Computed values

According to r2SCAN, Si$_{La}$ in non-crystalline La$_{2}$O$_{3}$ (mean over sites, Fermi level at the valence band's top, against Si and double hcp La) (remark: the same calculation in HSE06 failed its lab check; a learned potential made the glass) has an E$_{f}$ (q = +1) of -1.50 eV, an E$_{f}$ (q = 0) of 1.74 eV and an E$_{f}$ (q = -1) of 5.18 eV. At the r2SCAN level, C$_{i}$ in non-crystalline TiO$_{2}$ (averaged over sites, E$_{F}$ = E$_{VBM}$, μ$_{C}$ = E(graphite) per atom) (remark: the same calculation in HSE06 failed its lab check; a learned potential made the glass) shows an E$_{f}$ (q = +4) of -7.04 eV, an E$_{f}$ (q = +3) of -4.29 eV, an E$_{f}$ (q = +2) of -2.21 eV and an E$_{f}$ (q = 0) of 3.36 eV.